DFT results

r2SCAN+rVV10 run on Al0.41Ca0.27Ge0.21Si0.11Ox glass (remark: a learned potential made the glass) finished: mass density ρ_m = 3.300 g/cm3, E-modulus = 92.675 GPa, avg. CN of cations = 4.851, bond length averaged over all bonds = 1.999 Å, formation energy relative to the pure elements = -2.909 eV per atom
r2SCAN+rVV10 run on Sc2CO in No. 166 finished: mass per unit volume = 4.12 g/cm3, energy relative to competing phases = 22 meV per atom, atomization energy per atom = 6.92 eV per atom, density of states at the Fermi level = 0.03 per eV per atom
r2SCAN+D4 run on Ta4Se9 in No. 8, without spin polarization finished: mass per unit volume = 6.95 g/cm3, density of states at the Fermi level = 0.582 per eV per atom
DFT-r2SCAN run on LaZnSn in No. 187 finished: mass per unit volume = 6.78 g/cm3